Computed values

TiTaMo$_{2}$ (Pmmm) | DFT-PBEsol | N(E) within ~0.2 eV of E$_{F}$: 1.150 states/eV per atom | Fermi-surface average of v$_{F}$: 4.659 10⁵ m/s | Hill shear modulus: 60.19 GPa | Young's modulus E in the Hill approximation: 165.1 GPa | isotropically averaged Drude plasma energy: 7.557 eV | direction-averaged ρλ: 5.087 10⁻¹⁶ Ω m²